DFT results

Compound, Space group, Theory, Remark, Result
CdSe, Cmc21, DFT (r2SCAN), -, unit cell volume (Z = 4) 231.5 Å³; volume per atom 28.93 Å³
tetragonal La1 Sc2 Zn3, "P4/mmm, No. 123", DFT (r2SCAN), -, unit cell volume (6 atoms) 125.0 Å³
monoclinic Ca2 Si1 Zn1, "P2_1/m, No. 11", DFT (r2SCAN), -, unit-cell volume (Z = 2) 197.5 Å³
orthorhombic Cs1 F5 Mn2, "Pmmm, No. 47", DFT (r2SCAN), -, unit cell volume 241.4 Å³; number of formula units Z 2; volume per atom 15.09 Å³
orthorhombic Ge8 Ni1 Y4, "Pmm2, No. 25", DFT (r2SCAN), -, unit cell volume (13 atoms) 263.2 Å³
4H-ZnS, -, r²SCAN+D4, -, unit cell volume (Z = 4) 154.8 Å³
hexagonal La1 P1 Pd1, "P-6m2, No. 187", DFT (PBEsol), -, cell volume V (Z = 1) 61.32 Å³
tetragonal Rh1 W2 Zn1, "P4mm, No. 99", DFT (r2SCAN), -, unit cell volume 1180 Å³; number of atoms in the cell 80
ZrVN2, Pmmm, DFT (PBE), -, volume of the conventional unit cell (Z = 1) 43.53 Å³
Cd8SeTe7, Fmm2, Stillinger-Weber (force field), -, conventional cell volume 2121 Å³; number of formula units Z 4
monoclinic Al1 Ta2 W5, "Pm, No. 6", hybrid DFT (HSE06), -, unit-cell volume (8 atoms) 129.6 Å³
cubic Co1 Mo6 Ru1, "Pm-3, No. 200", hybrid DFT (HSE06), doubtful, unit cell volume 118.1 Å³; number of atoms in the cell 8